Computed values

| crystal | space group | system | functional | result |
|---|---|---|---|---|
| CuU3O10 | No. 2 | - | r²SCAN | phonon contribution to the entropy (T = 50 K) 28 J/(mol K); phonon contribution to the entropy (T = 100 K) 95 J/(mol K); phonon contribution to the entropy (T = 200 K) 225 J/(mol K); phonon contribution to the entropy (T = 298 K) 329 J/(mol K); phonon contribution to the entropy (T = 600 K) 543 J/(mol K); phonon contribution to the entropy (T = 1000 K) 714 J/(mol K) |
| Zr4InC2 | No. 166 | - | r²SCAN | ΔE_hull 37 meV/atom; cohesive energy of the solid 6.53 eV/atom; electronic DOS g(E_F) 0.31 per eV per atom; band value of the electronic specific heat coefficient 5.18 mJ/(mol K²); D_calc 6.66 g/cc |
| magnesium silver antimonide (MgAgSb) | No. 120 | - | r²SCAN+rVV10, harmonic, at constant volume | constant-volume heat capacity at 298 K (r2SCAN, harmonic approximation) 72.0 J/(mol K) |
| Zr2TiO | C2/c | - | PBEsol+DMFT | Sommerfeld parameter γ 4.404 mJ/(mol K²) |
| BaAu6Sb4 | No. 174 | - | r²SCAN | ΔE_hull 75 meV/atom; cohesive energy of the solid 3.22 eV/atom; electronic DOS g(E_F) 0.36 per eV per atom; band value of the electronic specific heat coefficient 9.3 mJ/(mol K²); D_calc 11.17 g/cc; E_form (SOC) -0.244 eV/atom |
| MoCo5Pt6 | No. 71 | 2 GPa | PBEsol+DMFT | Sommerfeld parameter γ 150.7 mJ/(mol K²) |
| TaRu3Al2 | P4/mmm | (110) surface, 6.5 Å film | PBEsol+DMFT | Sommerfeld parameter γ 18.102 mJ/(mol K²) |
| Ti6CuTe2 | No. 189 | (10-10) facet, film 6.1 angstroms in thickness | PBEsol+DMFT | Sommerfeld parameter γ 54.369 mJ/(mol K²) |